Simulation summary

According to r2SCAN+U, CuCd2O3 (space group P21/c) has a cell volume V of 142.8 Å³ and a number of formula units Z of 2.

At the PET-MAD-S 1.6 (machine-learned potential) level, YNbN2Se (space group P-6m2) shows a unit cell volume of 156.7 Å³ and a number of atoms in the cell of 10.

According to r2SCAN+rVV10, KIr2ZnGe2 (space group P4/nmm) has a conventional cell volume (12 atoms) of 240.6 Å³.

According to DFT-r2SCAN, Tl4Cu3F12 (space group R-3) has a volume of the conventional unit cell (hexagonal axes) of 880.1 Å³ and a number of formula units Z of 3.

According to PET-OMat-S (machine-learned potential), Ba3Cu2Si4 (space group C2/m) has a unit cell volume (18 atoms) of 458.0 Å³ and a volume per atom of 25.44 Å³.

At the B1WC level, NiPbH6 (space group R-3m) shows a volume of the conventional unit cell (hexagonal axes, 24 atoms) of 208.4 Å³.

At the r2SCAN+U level, Cu2V3(P5TeO20)(PO4) (space group P1) shows a unit cell volume of 433.1 Å³, a number of formula units Z of 1 and a volume per atom of 12.03 Å³.

According to DFT-r2SCAN, WMoB (space group Fmmm) has a unit cell volume of 292.8 Å³, a number of formula units Z of 8 and a volume per atom of 12.20 Å³.

At the rev-vdW-DF2 level, trigonal Li2ZrF6 shows a volume of the conventional unit cell (Z = 1) of 100.8 Å³.

At the DFT-PBEsol level, KNa2TaNb2O9 (space group Pm) shows a unit cell volume of 187.1 Å³ and a number of formula units Z of 1.

According to DFT-r2SCAN, Hf2Ni2Pd (space group P4/mbm) has a volume of the unit cell (10 atoms) of 155.0 Å³.

At the DFT (LDA) level, Ba2SnTiO6 (space group Fm-3m) shows a unit cell volume (Z = 4) of 518.8 Å³ and a volume per atom of 12.97 Å³.

According to DFT-r2SCAN, Ca3La2MgTa2O12 (space group P1) has a volume of the unit cell (Z = 1) of 260.6 Å³.

According to DFT-r2SCAN, MgBH2F2(BF4) (space group P1) has a unit cell volume (Z = 1) of 127.2 Å³.

At the PET-MAD-S 1.6 (machine-learned potential) level, Y6Tl2SiC (space group Fm-3m) shows a unit cell volume of 1073 Å³ and a number of formula units Z of 4.

At the DFT-r2SCAN level, CaLaMgPN4 (space group I-4) shows a cell volume of 210.2 Å³ and a number of atoms in the cell of 16.

At the DFT-PBEsol level, Ba2YCu3O7 (space group Pmmm) shows a unit cell volume of 168.0 Å³ and a number of atoms in the cell of 13.

At the DFT-r2SCAN level, RbNb4O5F (space group P4/mmm) shows a volume of the unit cell (Z = 1) of 147.6 Å³.

At the r2SCAN+rVV10 level, MgBeN (space group R-3m) shows a unit cell volume (hexagonal axes, Z = 6) of 174.1 Å³ and a volume per atom of 9.670 Å³.

According to GFN1-xTB (tight binding), In4N3As (space group Pmm2) has a volume of the conventional unit cell (8 atoms) of 152.9 Å³.

According to DFT-PBE, Al3NAs2 (space group I-4m2) has a conventional cell volume (12 atoms) of 218.4 Å³ and a volume per atom of 18.20 Å³.

At the r2SCAN+D4 level, SiC (space group P3m1) shows a volume of the conventional unit cell (Z = 3) of 64.02 Å³ and a volume per atom of 10.67 Å³.

According to DFT (LDA), ScRhS (space group F-43m) has a unit cell volume (Z = 4) of 196.2 Å³.

At the SevenNet-0 (machine-learned potential) level, RuCoSn2 (space group P2_1) shows a conventional cell volume of 135.4 Å³ and a number of formula units Z of 2.

According to optB88-vdW, GeP2 (space group Pa-3) has a conventional cell volume of 229.4 Å³ and a number of atoms in the cell of 12.

At the DFT-PBE level, HfTiO4 (space group I-4m2) shows a volume of the unit cell of 156.2 Å³ and a number of atoms in the cell of 12.

At the DFT-PBEsol level, Ba2CaTaO6 (space group C2/m) shows a conventional cell volume of 300.8 Å³ and a number of atoms in the cell of 20.

According to r2SCAN+U+rVV10, MnCr2I6 (space group Pnnm) has a volume of the conventional unit cell (Z = 2) of 608.2 Å³.

At the vdW-DF level, Hf3TiO8 (space group C2/m) shows a conventional cell volume of 300.3 Å³, a number of formula units Z of 2 and a volume per atom of 12.51 Å³.

At the PET-MAD-S 1.6 (machine-learned potential) level, Sr2Ag3Al (space group Cm) shows a unit cell volume of 305.3 Å³, a number of formula units Z of 2 and a volume per atom of 25.44 Å³.

According to DFT-r2SCAN, YRhO3 (space group Cmcm) has a cell volume V of 223.0 Å³ and a number of formula units Z of 4.

At the MACE-MPA-0 (machine-learned potential) level, RhPdO2 (space group R-3m) shows a cell volume (hexagonal axes) of 151.3 Å³, a number of formula units Z of 3 and a volume per atom of 12.60 Å³.